DFT results

half-Heusler BiNiY; optB88-vdW; unit cell volume 271.9 Å³; number of atoms in the cell 12
antifluorite Na2O; r2SCAN0; unit cell volume (Z = 4) 162.4 Å³
GeSiN2 (space group I-42d); r2SCAN+SOC; unit cell volume (16 atoms) 194.0 Å³
IrTe3Y4 (space group Cmmm); SevenNet-l3i5 (machine-learned potential); unit cell volume (16 atoms) 467.2 Å³
Hf3PdPt12 (space group P4/mmm); DFT (r2SCAN); unit cell volume (16 atoms) 253.9 Å³
Bi2ScTeY2 (space group P6_3/mmc); DFT (r2SCAN); unit cell volume 355.1 Å³; number of formula units Z 2
AlNiSn (space group F-43m); r2SCAN+rVV10; unit cell volume 203.0 Å³; number of atoms in the cell 12
Pb3Se4Sn2Te (space group I4mm); DFT (LDA); unit cell volume 559.2 Å³; number of atoms in the cell 20
S4SiTh (space group I4_1/a); DFT-PBEsol; unit cell volume 508.1 Å³; number of atoms in the cell 24
vacancy-ordered double perovskite Cl6Cs2W (space group Fm-3m); DFT-PBE; unit cell volume 1173 Å³; number of atoms in the cell 36
Ge2U (space group P2_1/m); DFT (r2SCAN); unit cell volume (6 atoms) 130.3 Å³
Bi2CdSr (space group I4/mmm); r2SCAN+rVV10; unit cell volume 495.5 Å³; number of atoms in the cell 16; volume per atom 30.97 Å³
C3Hf2Nb (space group Immm); DFT (r2SCAN); unit cell volume (Z = 2) 144.2 Å³
Fr2ZnTe2 (space group Ibam); DFT-PBEsol; unit cell volume (20 atoms) 856.0 Å³; volume per atom 42.80 Å³
Al35MoN36 (space group Cm); HSEsol; unit cell volume (144 atoms) 1489 Å³
Hf2ZrS3Se3 (space group P3m1); rev-vdW-DF2; unit cell volume 211.5 Å³; number of atoms in the cell 9